With TM, we obtain for CoNiAg4 in No. 123 a magnetization M of 0.3 μB per atom.